Computed values

With r²SCAN+rVV10, we obtain for Bi6IO12 (R-3, no. 148) a volume of the unit cell (hexagonal axes) of 888.6 Å³ and a number of atoms in the cell of 57.
Calculations on BeZn3Se4 (I-42m, no. 121) with DFT-r2SCAN yield a volume of the unit cell (Z = 2) of 339.5 Å³.